{"formula": "Ba2H10Mg3", "sg": "C2/m", "case": "at a temperature of 300 K", "xc": "r²SCAN", "lattice thermal conductivity [W/mK]": 4.1, "phonon thermal conductivity of the isotopically pure crystal [W/mK]": 4.5, "lattice thermal conductivity at a crystallite size of 100 nm [W/mK]": 2.7, "thermal diffusivity of the lattice [mm²/s]": 2.5, "CV [MJ/(m³ K)]": 1.66, "anharmonic phonon linewidth as a percentage of phonon frequency (weighted by heat capacity)": 2.4}
{"formula": "GeSe2Sn", "sg": "Pmn21", "case": "at a temperature of 300 K", "xc": "r²SCAN+rVV10", "lattice thermal conductivity [W/mK]": 2.3, "phonon thermal conductivity of the isotopically pure crystal [W/mK]": 2.4, "lattice thermal conductivity at a crystallite size of 100 nm [W/mK]": 1.8, "thermal diffusivity of the lattice [mm²/s]": 1.5, "CV [MJ/(m³ K)]": 1.58, "anharmonic phonon linewidth as a percentage of phonon frequency (weighted by heat capacity)": 1.4}
{"formula": "LiYbP4O12", "sg": "C2/c", "case": "at 300 K", "xc": "r²SCAN", "κph ∥ a [W/mK]": 2.2, "b-direction phonon thermal conductivity kph [W/mK]": 2.0, "LTC along the c-axis [W/mK]": 1.9}
{"formula": "BeCdGe2P4", "sg": "I-4", "case": "at a temperature of 600 K", "xc": "r²SCAN", "κph ∥ a [W/mK]": 9.7, "b-direction phonon thermal conductivity kph [W/mK]": 9.7, "LTC along the c-axis [W/mK]": 7.9}
{"formula": "Ga2Sb4Sr3", "sg": "C2/c", "case": "at a temperature of 600 K", "xc": "r²SCAN+rVV10", "lattice thermal conductivity [W/mK]": 0.71, "phonon thermal conductivity of the isotopically pure crystal [W/mK]": 0.71, "lattice thermal conductivity at a crystallite size of 100 nm [W/mK]": 0.62, "thermal diffusivity of the lattice [mm²/s]": 0.56, "CV [MJ/(m³ K)]": 1.27, "anharmonic phonon linewidth as a percentage of phonon frequency (weighted by heat capacity)": 4.6}
{"formula": "LaNbO4", "sg": "P2/c", "case": "at a temperature of 600 K", "xc": "r²SCAN", "lattice thermal conductivity [W/mK]": 2.8, "phonon thermal conductivity of the isotopically pure crystal [W/mK]": 2.8, "lattice thermal conductivity at a crystallite size of 100 nm [W/mK]": 2.4, "thermal diffusivity of the lattice [mm²/s]": 0.99, "CV [MJ/(m³ K)]": 2.79, "anharmonic phonon linewidth as a percentage of phonon frequency (weighted by heat capacity)": 5.2}
{"formula": "Mo3O14P2Sr", "sg": "P21/m", "case": "at a temperature of 600 K", "xc": "r²SCAN+U", "κph ∥ a [W/mK]": 0.85}
{"formula": "K2Cu2ThS4", "sg": "C2/m", "case": "at 300 K", "xc": "r²SCAN", "κph ∥ a [W/mK]": 1.6, "b-direction phonon thermal conductivity kph [W/mK]": 2.1, "LTC along the c-axis [W/mK]": 1.0}
{"formula": "AlCu4In3Se8", "sg": "P1", "case": "at a temperature of 300 K", "xc": "r²SCAN", "κph ∥ a [W/mK]": 4.9, "b-direction phonon thermal conductivity kph [W/mK]": 5.3, "LTC along the c-axis [W/mK]": 5.2}
{"formula": "Er2Cu(SO4)2(TeO3)2", "sg": "P-1", "case": "at 300 K", "xc": "r²SCAN", "κph ∥ a [W/mK]": 2.7, "b-direction phonon thermal conductivity kph [W/mK]": 1.9, "LTC along the c-axis [W/mK]": 1.9}
{"formula": "Mn2P2S7", "sg": "C2", "case": "at a temperature of 300 K", "xc": "r²SCAN", "lattice thermal conductivity [W/mK]": 2.2, "phonon thermal conductivity of the isotopically pure crystal [W/mK]": 2.2, "lattice thermal conductivity at a crystallite size of 100 nm [W/mK]": 1.5, "thermal diffusivity of the lattice [mm²/s]": 1.4, "CV [MJ/(m³ K)]": 1.56, "anharmonic phonon linewidth as a percentage of phonon frequency (weighted by heat capacity)": 2.2}
{"formula": "Y6Al2SiS14", "sg": "P3", "case": "at 600 K", "xc": "r²SCAN", "κph ∥ a [W/mK]": 1.0, "b-direction phonon thermal conductivity kph [W/mK]": 1.0, "LTC along the c-axis [W/mK]": 1.1}
{"formula": "Be2GeP4Sn", "sg": "I-4", "case": "at a temperature of 300 K", "xc": "r²SCAN", "κph ∥ a [W/mK]": 42, "b-direction phonon thermal conductivity kph [W/mK]": 42, "LTC along the c-axis [W/mK]": 36}
{"formula": "ClLaSe", "sg": "Pnma", "case": "at a temperature of 300 K", "xc": "r²SCAN+rVV10", "lattice thermal conductivity [W/mK]": 2.5, "phonon thermal conductivity of the isotopically pure crystal [W/mK]": 2.5, "lattice thermal conductivity at a crystallite size of 100 nm [W/mK]": 2.0, "thermal diffusivity of the lattice [mm²/s]": 1.6, "CV [MJ/(m³ K)]": 1.58, "anharmonic phonon linewidth as a percentage of phonon frequency (weighted by heat capacity)": 1.5}
{"formula": "Ba2LaSbO6", "sg": "C2/m", "case": "at 300 K", "xc": "r²SCAN", "κph ∥ a [W/mK]": 1.4, "b-direction phonon thermal conductivity kph [W/mK]": 1.4, "LTC along the c-axis [W/mK]": 1.5}
{"formula": "AuBaNSr", "sg": "Cmcm", "case": "at a temperature of 300 K", "xc": "r²SCAN+rVV10", "κph ∥ a [W/mK]": 1.7, "b-direction phonon thermal conductivity kph [W/mK]": 0.43, "LTC along the c-axis [W/mK]": 1.0}
{"formula": "arsenopyrite-type RuSbTe", "case": "at a temperature of 600 K", "xc": "r²SCAN", "κph ∥ a [W/mK]": 8.6, "b-direction phonon thermal conductivity kph [W/mK]": 8.7, "LTC along the c-axis [W/mK]": 8.8}
{"formula": "Zn4(P2S6)3", "sg": "C2/m", "case": "at 300 K", "xc": "r²SCAN+rVV10", "κph ∥ a [W/mK]": 1.4, "b-direction phonon thermal conductivity kph [W/mK]": 2.3, "LTC along the c-axis [W/mK]": 0.88}
{"formula": "BiCaO6Ru", "sg": "P-31c", "case": "at a temperature of 600 K", "xc": "r²SCAN", "κph ∥ a [W/mK]": 3.1, "b-direction phonon thermal conductivity kph [W/mK]": 3.1, "LTC along the c-axis [W/mK]": 1.5}
{"formula": "B2O6Sr3", "sg": "R-3c", "case": "at a temperature of 300 K", "xc": "r²SCAN", "lattice thermal conductivity [W/mK]": 1.3, "lattice thermal conductivity at a crystallite size of 100 nm [W/mK]": 1.3, "thermal diffusivity of the lattice [mm²/s]": 0.61, "CV [MJ/(m³ K)]": 2.14}
{"formula": "Ba2In2O5", "sg": "Ima2", "case": "at a temperature of 600 K", "xc": "r²SCAN", "lattice thermal conductivity [W/mK]": 1.6, "phonon thermal conductivity of the isotopically pure crystal [W/mK]": 1.6, "lattice thermal conductivity at a crystallite size of 100 nm [W/mK]": 1.3, "thermal diffusivity of the lattice [mm²/s]": 0.67, "CV [MJ/(m³ K)]": 2.33, "anharmonic phonon linewidth as a percentage of phonon frequency (weighted by heat capacity)": 7.5}
{"formula": "BaS3Sn2", "sg": "P21/m", "case": "at a temperature of 300 K", "xc": "r²SCAN+rVV10", "lattice thermal conductivity [W/mK]": 0.94, "phonon thermal conductivity of the isotopically pure crystal [W/mK]": 0.95, "lattice thermal conductivity at a crystallite size of 100 nm [W/mK]": 0.73, "thermal diffusivity of the lattice [mm²/s]": 0.65, "CV [MJ/(m³ K)]": 1.46, "anharmonic phonon linewidth as a percentage of phonon frequency (weighted by heat capacity)": 3.6}
{"formula": "Ru3Sn7", "sg": "Im-3m", "case": "at a temperature of 600 K", "xc": "r²SCAN", "remark": "metallic, and in good metals electrons carry most of the heat; the lattice part leaves out scattering by electrons, so may be too high", "lattice thermal conductivity [W/mK]": 1.9, "phonon thermal conductivity of the isotopically pure crystal [W/mK]": 1.9, "lattice thermal conductivity at a crystallite size of 100 nm [W/mK]": 1.5, "thermal diffusivity of the lattice [mm²/s]": 0.94, "CV [MJ/(m³ K)]": 1.98, "anharmonic phonon linewidth as a percentage of phonon frequency (weighted by heat capacity)": 3.4}
{"formula": "AgCe3GeS7", "sg": "P63", "case": "at a temperature of 600 K", "xc": "r²SCAN", "κph ∥ a [W/mK]": 0.79, "b-direction phonon thermal conductivity kph [W/mK]": 0.79, "LTC along the c-axis [W/mK]": 1.4}